First-principles data

| formula | space group | case | method | remark | result |
|---|---|---|---|---|---|
| rhombohedral Cl8Co2CsIn | R-3, no. 148 | - | r2SCAN+U+rVV10 | - | energy above hull (E_hull) 61 meV atom⁻¹; crystal density 3.44 g/cm^3 |
| orthorhombic BaInNaS3 | Cmcm, no. 63 | - | r2SCAN+rVV10 shifted to the HSE06 gap | - | calculated absorption onset energy minus bandgap 0.12 eV; optical absorption edge at 10 μm⁻¹ (direct transitions only) 4.29 eV; α at 589 nm (direct transitions only) 0.00 per μm; ideal solar cell efficiency η (thickness L = 0.5 μm, direct absorption) 7.7 % |
| melt-quenched amorphous O-Si (33.3 at.% Si, balance O) | - | Be_Si center | HSE | this method missed its lab check; a learned potential made the glass; HSE06 spreads holes too much in silica; often inside a band | 1σ site-to-site variation in the vertical trap level above EV, charge state change 0 to -1 1.61 eV |
| tetragonal Ba2CaGe3Pd4 | P-4m2, no. 115 | - | r²SCAN | metallic, and in good metals electrons carry most of the heat | ratio of bulk modulus to shear modulus 3.04; longitudinal wave velocity 3.78 km s⁻¹; S-wave velocity VS 1.81 km s⁻¹; average acoustic velocity 2.04 km s⁻¹; Debye temperature θD 216 K; κL,min 0.52 W m⁻¹ K⁻¹ |